DFT results

As1 Mn2 (space group #129) by SevenNet-l3i5 (machine-learned potential) → volume of the unit cell 82.72 Å³, number of atoms in the cell 6, volume per atom 13.79 Å³
Nowotny–Juza LiZnN by HSE06 → cell volume V (12 atoms) 115.4 Å³
Li2 O4 Rb2 Th1 (space group #12) by r2SCAN+D4 → unit-cell volume 306.3 Å³, number of formula units Z 2
As4 Cs1 Ge2 Ru8 Ta7 Te2 (space group #166) by r2SCAN+rVV10 → unit-cell volume (hexagonal axes, 72 atoms) 1399 Å³
Mg2 N6 Ti3 W1 (space group #160) by r²SCAN → cell volume V (hexagonal axes, 36 atoms) 348.1 Å³, volume per atom 9.670 Å³
AgTi2TaS6 (space group R-3) by r²SCAN → cell volume (hexagonal axes) 591.6 Å³, number of atoms in the cell 30, volume per atom 19.72 Å³
B4 Ir5 (space group #194) by PBEsol → volume of the unit cell (Z = 2) 197.5 Å³
In2 S3 (space group #169) by r2SCAN+rVV10 → conventional cell volume 770.7 Å³, number of atoms in the cell 30, volume per atom 25.69 Å³
Al2 In1 N3 (space group #36) by PBE → conventional cell volume 291.8 Å³, number of atoms in the cell 24
C2 Mg1 (space group #139) by PET-MAD-S 1.6 (machine-learned potential) → unit-cell volume 74.63 Å³, number of atoms in the cell 6, volume per atom 12.44 Å³
Ca1 Cd3 O4 (space group #65) by PBEsol → volume of the unit cell 210.2 Å³, number of formula units Z 2, volume per atom 13.14 Å³
As3 Mg2 P1 Pb1 Sn1 (space group #1) by PET-OMAD-S (machine-learned potential) → volume of the unit cell (8 atoms) 220.2 Å³
wolframite-type FeWO4 by WC → unit cell volume 129.9 Å³, number of formula units Z 2, volume per atom 10.82 Å³
In2PSb (space group R3m) by PET-OMat-S (machine-learned potential) → conventional cell volume (hexagonal axes) 376.3 Å³, number of formula units Z 3
chalcopyrite AgGaS2 (space group #122) by PET-OMAD-S+D3(BJ) (machine-learned potential) → unit cell volume 325.0 Å³, number of formula units Z 4, volume per atom 20.31 Å³
Au1 Nb1 (space group #123) by r²SCAN → volume of the unit cell (2 atoms) 34.77 Å³